First-principles data

We ran HSE06 hybrid DFT on LiAc2USe6 in R3 and found that its calculated smallest direct band-gap energy Eg,dir is 2.33 eV.
When a monoclinic zirconium niobium carbide Zr₂Nb₂C₃(001) slab in #12 (outermost layer Nb, subsurface C) is calculated with r2SCAN meta-GGA, the change in distance of the outermost Nb atoms from the slab midplane on relaxation is -0.12 Å.
We ran r2SCAN+rVV10 with HSE06 band edges on tetragonal Sr₂ZnN₂ (001) on a cubic Si (100) substrate and found that its valence band offset ΔEv (positive if lower in Si) is -0.14 eV and its conduction band offset ΔEc (positive if lower in Si) is 0.36 eV.
When monoclinic sodium zinc iron oxide Na₄ZnFeO₆ in #5 is calculated with r2SCAN+U, the E_hull is 52 meV atom⁻¹ and the density is 3.97 g/cm^3.
When LaZn11Al in C2/m is calculated with r2SCAN meta-GGA, the plasma energy ħω_p is 5.51 eV, the Fermi-surface rms average of vF is 9.01 ×10⁵ m/s, the interconnect figure of merit ρλ is 15.6 ×10⁻¹⁶ Ω m², the plasma frequency along the direction where it is lowest is 4.91 eV, the maximum plasma frequency is 6.52 eV and the ρλ along the most favorable axis is 11.7 ×10⁻¹⁶ Ω m².
We ran r2SCAN meta-GGA on monoclinic ordered In₀.₂Ga₀.₆Al₀.₂ in #12 and found that its ⟨q_Bader⟩(In) is 0.19 e, its ⟨q_Bader⟩(Ga) is -0.29 e and its ⟨q_Bader⟩(Al) is 0.69 e.
We ran r2SCAN+rVV10 shifted to the HSE06 gap on monoclinic indium selenide In₂Se₃ in #12 and found that its refractive index n at 11° from [100] (λ = 589 nm) is 2.91, its refractive index along the b axis at 589 nm is 3.34 and its n (λ = 589 nm, E at 15° to c) is 3.60.
When trigonal La-Mg-Ga-Al compound LaMgGa₂Al₂ in #164 is calculated with r2SCAN meta-GGA, the bulk modulus B0 is 68 GPa.
We ran r2SCAN meta-GGA on monoclinic Ca-Cu-Ga compound Ca₂Cu₃Ga₂ in #12 and found that its minimum Cu–Ga interatomic distance is 2.44 Å and its minimum Ca–Ga interatomic distance is 3.05 Å.
We ran r2SCAN with HSE06 band edges on a Cl substitutional on O (Cl_O) in monoclinic Cs₃YP₂O₈ in #4 (2a site at (0.43, 0.32, 0.99)) and found that its transition level (+1/-1) above Ev is 3.85 eV and its transition level (+1/-1) below Ec is 2.40 eV.
We ran r2SCAN shifted to the HSE06 gap on monoclinic yttrium titanium oxide Y₂Ti₂O₇ in #4 and found that its threshold energy for direct absorption of 1 per micrometer is 4.81 eV, its calculated absorption edge offset above Eg is 0.08 eV, its threshold energy for direct absorption of 10 per micrometer is 5.13 eV, its direct absorption coefficient at 589 nm is 0.00 per μm and its maximum theoretical PV efficiency for a 0.5-micrometer-thick absorber (direct absorption only) is 0.0 %.
We ran r2SCAN meta-GGA on La2Cu3AuAl4 in P-4m2 and found that its mean Bader atomic volume of lanthanum is 22.2 Å^3, its mean Bader atomic volume of copper is 23.1 Å^3, its mean Bader atomic volume of gold is 29.3 Å^3 and its mean Bader atomic volume of aluminum is 12.3 Å^3.
When FeTiO3 in Cc is calculated with r2SCAN+U, the single-crystal elastic constant C46 is 8.4 GPa.
We ran r2SCAN with HSE06 band edges on N on O's site in CaAl2O4 in P21/m (site 2e at 0.14 0.25 0.07) (remark: further charges may be stable) and found that its transition level (+3/+1) below Ec is 6.50 eV, its donor level (+1/0) above Ev is 1.03 eV, its donor level (+1/0) below Ec is 5.85 eV, its acceptor level (0/-1) above Ev is 2.40 eV and its acceptor level (0/-1) below Ec is 4.48 eV.
When Rb3NbF7 in Cm is calculated with r2SCAN meta-GGA, the average volume per atom is 19.6 Å³ per atom.
When rhombohedral cesium thallium lanthanum bromide CsTl₂LaBr₆ in #146 is calculated with r2SCAN shifted to the HSE06 gap with spin–orbit coupling, the threshold energy for direct absorption of 1 per micrometer is 4.68 eV, the calculated absorption edge offset above Eg is 0.25 eV, the threshold energy for direct absorption of 10 per micrometer is 4.88 eV, the direct absorption coefficient at 589 nm is 0.00 per μm and the maximum theoretical PV efficiency for a 0.5-micrometer-thick absorber (direct absorption only) is 0.0 %.